Simulation summary

[PBE] CdZnSe2 (P3m1): volume of the conventional unit cell = 105.9 Å³, number of formula units Z = 1, volume per atom = 26.48 Å³
[OFR2] Ga₈Sb₅As₃ (I4̄m2): volume of the conventional unit cell = 832.5 Å³, number of atoms in the cell = 32
[r2SCAN] Na₅ErMo₄O₁₆ (I4₁/a): cell volume V = 1453 Å³, number of atoms in the cell = 104, volume per atom = 13.97 Å³
[r2SCAN+rVV10] NiAs-type NiBi: unit cell volume = 76.17 Å³, number of formula units Z = 2, volume per atom = 19.04 Å³
[r2SCAN] Ti5Re2O14 (P21/c): unit-cell volume (Z = 2) = 443.1 Å³
[r2SCAN+U] Cr2(PO4)(P2O7) (C2/c): volume of the unit cell (64 atoms) = 763.5 Å³
[r2SCAN] NbO(PO4) (C2/c): unit cell volume (28 atoms) = 357.6 Å³, volume per atom = 12.77 Å³
[HSE06] TlFeMo₂O₈ (P3̄m1): volume of the unit cell = 214.3 Å³, number of formula units Z = 1, volume per atom = 17.86 Å³
[WC] PdS (P42/mmc): volume of the conventional unit cell (4 atoms) = 74.47 Å³
[HSEsol] BaPbHf₂S₆ (P2₁/m): unit cell volume (Z = 2) = 464.2 Å³, volume per atom = 23.21 Å³
[MACE-MPA-0 (machine-learned potential)] AlNO₄ (I4̄): unit cell volume = 136.1 Å³, number of atoms in the cell = 12, volume per atom = 11.34 Å³
[r2SCAN] Hf₂ZrGaN (Cmcm): volume of the conventional unit cell = 331.2 Å³, number of atoms in the cell = 20
[HSEsol] Sn2PbSi (P-6m2): volume of the unit cell = 250.3 Å³, number of atoms in the cell = 8
[r2SCAN] LaRhSi₂ (R3̄m): conventional cell volume (hexagonal axes, Z = 3) = 232.6 Å³
[r2SCAN+rVV10] C18H10F8N2O2 (C2/c): cell volume V = 1634 Å³, number of atoms in the cell = 160
[LDA] Sc₂Te₃ (R3̄m): unit cell volume (hexagonal axes) = 419.4 Å³, number of atoms in the cell = 15